DFT results

Mg2HfO4 [C2/m]; optB88-vdW; cell volume 180.0 Å³; number of formula units Z 2; volume per atom 12.86 Å³
hexagonal La<sub>5</sub>Pb<sub>3</sub>C [P6<sub>3</sub>/mcm]; DFT (PBEsol); cell volume 534.2 Å³; number of atoms in the cell 18; volume per atom 29.68 Å³